Calculated properties

With HSE06, we obtain for a W(Zr) center in hafnium zirconate [Cmmm, orthorhombic] a zero phonon line (hole capture at charge +1) of 2.86 eV, a relaxation energy (hole capture at charge +1) of 1.12 eV, a mean phonon energy (hole capture at charge +1) of 80 meV, a lower bound on the Huang Rhys factor (hole capture at charge +1) of 14.0, a classical barrier to nonradiative capture (hole capture at charge +1) of 0.67 eV and an emission peak if radiative (hole capture at charge +1) of 1.74 eV. Calculations on Si on V's site in Ca2VO4Cl [Pbcm] with r²SCAN with HSE06 band edges (remark: further charges may be stable) yield a zero phonon line (electron capture at charge 0) of 3.30 eV, a relaxation energy (electron capture at charge 0) of 1.34 eV, a mean phonon energy (electron capture at charge 0) of 59 meV, a lower bound on the Huang Rhys factor (electron capture at charge 0) of 22.6, a classical barrier to nonradiative capture (electron capture at charge 0) of 0.72 eV and an emission peak if radiative (electron capture at charge 0) of 1.96 eV. Calculations on an Al(Si) center in Al₂O₇Si₂ [C2/m, monoclinic] with r²SCAN with HSE06 band edges (remark: The perfect crystal gains by a distortion that a defect or a carrier set off in another calculation, so it is probably unstable at 0 K, and these numbers are for the undistorted form) yield a zero phonon line (electron capture at charge 0) of 5.32 eV, a relaxation energy (electron capture at charge 0) of 1.40 eV, a mean phonon energy (electron capture at charge 0) of 77 meV, a classical barrier to nonradiative capture (electron capture at charge 0) of 2.76 eV, an emission peak if radiative (electron capture at charge 0) of 3.92 eV and an emission width at 300 K (electron capture at charge 0) of 0.81 eV. With r²SCAN+rVV10 with HSE06 band edges, we obtain for a V(O) center in C₁₅H₁₈N₂O₂S [P-1, triclinic] (Wyckoff position 2i (0.37, 0.4, 0.71)) a zero phonon line (electron capture at charge +1) of 3.60 eV, a relaxation energy (electron capture at charge +1) of 0.32 eV, a mean phonon energy (electron capture at charge +1) of 116 meV, a classical barrier to nonradiative capture (electron capture at charge +1) of 8.51 eV, an emission peak if radiative (electron capture at charge +1) of 3.29 eV and an emission width at 300 K (electron capture at charge +1) of 0.46 eV. Calculations on interstitial H in Cu3NbSe2S2 [Cmm2] with r²SCAN with HSE06 band edges yield a zero phonon line (hole capture at charge 0) of 1.25 eV, a relaxation energy (hole capture at charge 0) of 0.73 eV, an emission peak if radiative (hole capture at charge 0) of 0.52 eV and an emission width at 300 K (hole capture at charge 0) of 0.48 eV. With r²SCAN with HSE06 band edges, we obtain for a Baᵢ center in α-BaHfO₈P₂ (remark: further charges may be stable) a zero phonon line (hole capture at charge +1) of 5.37 eV, a relaxation energy (hole capture at charge +1) of 1.38 eV, a mean phonon energy (hole capture at charge +1) of 73 meV, a classical barrier to nonradiative capture (hole capture at charge +1) of 2.87 eV, an emission peak if radiative (hole capture at charge +1) of 3.98 eV and an emission width at 300 K (hole capture at charge +1) of 0.80 eV. With r²SCAN+rVV10 with HSE06 band edges, we obtain for a F(O) center in stibioclaudetite (AsO₃Sb) (site multiplicity 4, Wyckoff letter e, coordinates 0.02 0.59 0.67) a zero phonon line (hole capture at charge -1) of 2.55 eV, a relaxation energy (hole capture at charge -1) of 1.33 eV, a mean phonon energy (hole capture at charge -1) of 33 meV, a classical barrier to nonradiative capture (hole capture at charge -1) of 0.28 eV, an emission peak if radiative (hole capture at charge -1) of 1.22 eV and an emission width at 300 K (hole capture at charge -1) of 0.66 eV. With r²SCAN with HSE06 band edges, we obtain for a Ni(Zr) center in barium zirconium oxide [I4/mcm, tetragonal] (remark: further charges may be stable) a zero phonon line (electron capture at charge 0) of 2.98 eV, a relaxation energy (electron capture at charge 0) of 1.08 eV, a mean phonon energy (electron capture at charge 0) of 67 meV, a lower bound on the Huang Rhys factor (electron capture at charge 0) of 16.1, a classical barrier to nonradiative capture (electron capture at charge 0) of 0.84 eV and an emission peak if radiative (electron capture at charge 0) of 1.90 eV.